Calculated properties

* RaB$_2$S$_4$ [I422, tetragonal]: r2SCAN+rVV10 unit cell volume (Z = 2) 312.1 Å³
* Rb4PdS [I41/amd]: r2SCAN+rVV10 unit cell volume (24 atoms) 961.7 Å³, volume per atom 40.07 Å³
* Mg$_3$CoAu$_2$ [P4/mmm, tetragonal]: PBEsol unit cell volume (6 atoms) 95.42 Å³
* HfZr$_2$PtS$_8$ [C2/m, monoclinic]: HSE06 unit cell volume (24 atoms) 538.5 Å³
* Sr3Ag4Sn4 [Immm]: r2SCAN+rVV10 unit cell volume (Z = 2) 568.5 Å³
* C$_6$H$_{14}$N$_4$O$_2$ [C2/c, monoclinic]: r2SCAN+rVV10 unit cell volume (Z = 4) 794.6 Å³
* PbSi$_3$ [Fmm2, orthorhombic]: PBEsol unit cell volume 408.9 Å³, number of atoms in the cell 16
* Pd$_2$InHf [Cmmm, orthorhombic]: HSE12s unit cell volume (8 atoms) 145.4 Å³
* UTc2Sb [Fm-3m]: PBE unit cell volume 295.2 Å³, number of formula units Z 4
* Y$_3$Cu$_2$In [P4/mmm, tetragonal]: r2SCAN unit cell volume (6 atoms) 136.2 Å³
* beta-InSe [P6$_3$/mmc, hexagonal]: MACE-MPA-0+D3(BJ) (machine-learned potential) unit cell volume 242.8 Å³, number of atoms in the cell 8
* Na2YBiTeSe3 [Pm]: r2SCAN unit cell volume 222.9 Å³, number of formula units Z 1
* 2H-CuScO$_2$: PBE unit cell volume 104.9 Å³, number of atoms in the cell 8, volume per atom 13.11 Å³
* Y2IrCuC [P4/mmm]: r2SCAN unit cell volume (5 atoms) 93.80 Å³
* KGaTa$_4$Te$_4$ [Immm, orthorhombic]: r2SCAN+rVV10 unit cell volume (Z = 4) 1074 Å³
* NbWAl$_{10}$ [P312, trigonal]: PBE unit cell volume 190.5 Å³, number of atoms in the cell 12, volume per atom 15.87 Å³
* SiO$_2$ [Pna2$_1$, orthorhombic]: PBEsol (remark: doubtful: two programs disagree under PBEsol) unit cell volume (12 atoms) 180.7 Å³
* C11b NbSi2 [I4/mmm]: PW91 unit cell volume (Z = 2) 89.95 Å³, volume per atom 14.99 Å³
* Ti2CrSn4 [Cmce]: r2SCAN unit cell volume 1182 Å³, number of formula units Z 8, volume per atom 21.10 Å³
* Fe$_5$PtPdNi$_3$ [Amm2, orthorhombic]: EAM (force field) unit cell volume (20 atoms) 238.6 Å³
* Pt2TiGe [P63/mmc]: r2SCAN unit cell volume (8 atoms) 128.8 Å³
* Hf$_4$MnPd$_3$ [P4/mmm, tetragonal]: HISS unit cell volume (Z = 1) 141.0 Å³, volume per atom 17.62 Å³
* MgYAu$_2$Cd$_2$ [P-3m1, trigonal]: HSE06 unit cell volume 128.4 Å³, number of atoms in the cell 6
* PtMo$_3$Te$_8$ [Pmm2, orthorhombic]: rVV10 unit cell volume (12 atoms) 322.7 Å³
* K$_2$Tl$_8$Se$_5$ [C2, monoclinic]: r2SCAN+rVV10 unit cell volume (Z = 2) 934.5 Å³
* η′-Cu$_6$Sn$_5$: r2SCAN unit cell volume 777.0 Å³, number of atoms in the cell 44
* RbAg$_3$F$_6$ [Cmmm, orthorhombic]: PBEsol unit cell volume (Z = 2) 335.7 Å³, volume per atom 16.78 Å³
* CdHg$_2$S$_3$ [Cmc2$_1$, orthorhombic]: PET-OMat-S+D3(BJ) (machine-learned potential) unit cell volume (24 atoms) 617.3 Å³
* PbAs$_2$S$_4$ [Pnma, orthorhombic]: PBE unit cell volume 659.4 Å³, number of formula units Z 4
* MgHfBi [Fmmm, orthorhombic]: PBEsol unit cell volume (24 atoms) 566.7 Å³, volume per atom 23.61 Å³
* wurtzite CuI [P63mc]: PBE+D3(BJ) unit cell volume 106.5 Å³, number of formula units Z 2
* Au$_3$TaSe$_2$Te$_2$ [Cmm2, orthorhombic]: r2SCAN unit cell volume 472.3 Å³, number of atoms in the cell 16